Task: estimate the r2SCAN meta-GGA result for InAg₂Y (Fm-3m, No. 225).
Answer: unit-cell volume 336.0 Å³, number of atoms in the cell 16 and volume per atom 21.00 Å³

Task: estimate the r2SCAN meta-GGA result for In5AsSb4 (Cm).
Answer: unit-cell volume (20 atoms) 676.2 Å³

Task: estimate the HISS result for ZrHf₅Se₃ (R3, No. 146).
Answer: unit-cell volume (hexagonal axes, Z = 3) 565.7 Å³

Task: estimate the SCAN result for SnIrMnTi (F-43m, No. 216).
Answer: unit-cell volume 234.7 Å³, number of atoms in the cell 16 and volume per atom 14.67 Å³